Computed values

Q: What does HSE06 + SOC give for electrons in HgGeTe [P3m1]?
A: The maximum S²σ/τ at 300 K is 0.96 ×10¹⁰ W/(m K² s), the maximum S²σ/τ at 600 K is 3.1 ×10¹⁰ W/(m K² s) and the maximum S²σ/τ at 900 K is 6.4 ×10¹⁰ W/(m K² s).

Task: estimate the HSE06 + SOC result for electrons in the conduction band of malayaite (CaSnSiO$_{5}$).
Answer: maximum S²σ/τ at 300 K 2.7 ×10¹⁰ W/(m K² s), maximum S²σ/τ at 600 K 7.5 ×10¹⁰ W/(m K² s) and maximum S²σ/τ at 900 K 13 ×10¹⁰ W/(m K² s)

Task: estimate the HSE06 + SOC result for holes in SrMg$_{2}$BiSb [P3m1].
Answer: maximum power factor divided by relaxation time at 300 K with a Seebeck coefficient magnitude of at least 100 μV/K 3.8 ×10¹⁰ W/(m K² s)

Q: What does HSE06 + SOC give for electrons in the conduction band of BaGaF$_{5}$ [P2$_{1}$2$_{1}$2$_{1}$]?
A: The maximum S²σ/τ at 300 K is 3.1 ×10¹⁰ W/(m K² s), the maximum S²σ/τ at 600 K is 8.7 ×10¹⁰ W/(m K² s) and the maximum S²σ/τ at 900 K is 15 ×10¹⁰ W/(m K² s).

Q: What does HSE06 + SOC give for holes in Al$_{3}$O$_{3}$N [Pnma]?
A: The maximum S²σ/τ at 300 K is 12 ×10¹⁰ W/(m K² s), the maximum S²σ/τ at 600 K is 31 ×10¹⁰ W/(m K² s) and the maximum S²σ/τ at 900 K is 46 ×10¹⁰ W/(m K² s).

Task: estimate the r2SCAN + SOC result for holes in Zn(N3)2 [C2].
Answer: maximum S²σ/τ at 300 K 7.2 ×10¹⁰ W/(m K² s), maximum S²σ/τ at 600 K 16 ×10¹⁰ W/(m K² s) and maximum S²σ/τ at 900 K 19 ×10¹⁰ W/(m K² s)

Q: What does HSE06 + SOC give for holes in Sb2S3 [P-1]?
A: The maximum S²σ/τ at 300 K is 6.6 ×10¹⁰ W/(m K² s), the maximum S²σ/τ at 600 K is 14 ×10¹⁰ W/(m K² s) and the maximum S²σ/τ at 900 K is 19 ×10¹⁰ W/(m K² s).

Q: What does HSE06 + SOC give for electrons in the conduction band of InGa$_{5}$As$_{4}$ [R3m]?
A: The maximum S²σ/τ at 900 K is 0.64 ×10¹⁰ W/(m K² s).